formula & symmetry & theory & ⟨q$_{Bader}$⟩(Y) [e] & ⟨q$_{Bader}$⟩(Rh) [e] & ⟨q$_{Bader}$⟩(Cu) [e] \\
\hline
Cu$_5$RhY$_6$ & #65 & r2SCAN meta-GGA & 1.53 & -2.07 & -1.42 \\